DFT results

compound	space group	theory	result
TaMnIrRh	Pmmm	PET-OMat-S (machine-learned potential)	unit cell volume (4 atoms) 58.69 Å³
Mo4Co3Ni3	P3m1	DFT-PBEsol	volume of the unit cell 126.2 Å³; number of atoms in the cell 10
Ta4Pt5Ga4	P-43m	DFT-r2SCAN	cell volume (13 atoms) 229.6 Å³; volume per atom 17.66 Å³
ZnLuAsO	P4/nmm	DFT-r2SCAN	cell volume V 132.5 Å³; number of atoms in the cell 8
IrOs₃Gd₂	P6₃/mmc	DFT-r2SCAN	unit cell volume (12 atoms) 217.3 Å³
Ge₂Si₃	C2/c	MACE-MPA-0 (machine-learned potential)	unit cell volume (20 atoms) 429.0 Å³
CsNd2Te6	I4/mmm	r2SCAN+rVV10	unit-cell volume 622.3 Å³; number of formula units Z 2; volume per atom 34.57 Å³
Al₅NAs₄	Imm2	DFT-HSE06	unit cell volume (20 atoms) 394.8 Å³; volume per atom 19.74 Å³
OsO4	I-42m	sX-LDA	volume of the conventional unit cell (Z = 2) 144.9 Å³; volume per atom 14.49 Å³
GaAl₅N₄P₂	P31m	DFT (LDA)	cell volume V (12 atoms) 158.6 Å³; volume per atom 13.22 Å³
ZnHgSeTe	R3m	PBE+D3(BJ)	unit-cell volume (hexagonal axes) 343.1 Å³; number of formula units Z 3
FeMnF₆	P2₁/c	r2SCAN+U	conventional cell volume 203.5 Å³; number of formula units Z 2
Nb₂Ta₂CN	Imm2	DFT-PBEsol	conventional cell volume 163.0 Å³; number of formula units Z 2
Si₃C₂Ge	P3m1	PET-OMat-S (machine-learned potential)	unit cell volume (12 atoms) 159.3 Å³
W₃Ru₂C₂N₃	P6̄m2	MACE-MPA-0 (machine-learned potential)	unit cell volume 98.81 Å³; number of formula units Z 1
TiNbO₄	Cmmm	MACE-MPA-0 (machine-learned potential)	conventional cell volume (Z = 2) 138.3 Å³; volume per atom 11.52 Å³